According to r2SCAN, the (101) surface of TaVO5 in P4/n (ending in O over half a plane of O and O, from the bulk band edges) has a surface ionization energy of 8.84 eV.
At the PBEsol level, the (0 0 1) facet of orthorhombic yttrium molybdenum carbide (YMoC$_{2}$) in Pnma shows an E$_{vac}$ − E$_{F}$ of 4.53 eV.